Computed values

| Compound | Space group | Case | Theory | Mean-field T_N from force-theorem exchange parameters [K] |
|---|---|---|---|---|
| KCuFe2O4 | P21 | transition: Néel | PBE force theorem, mean field | 2409 |